baddeleyite-type HfO2, complex formed by nitrogen on the oxygen site and tantalum on the hafnium site; DFT-r2SCAN; binding energy (positive if they attract) (N_O(+2) + Ta_Hf(+1) → N_O–Ta_Hf(+3)) -0.31 eV; binding energy (positive if they attract) (N_O(-1) + Ta_Hf(+1) → N_O–Ta_Hf(0)) 0.59 eV; binding energy (positive if they attract) (N_O(-1) + Ta_Hf(0) → N_O–Ta_Hf(-1)) 0.16 eV; binding energy (positive if they attract) (N_O(-1) + Ta_Hf(-1) → N_O–Ta_Hf(-2)) -0.13 eV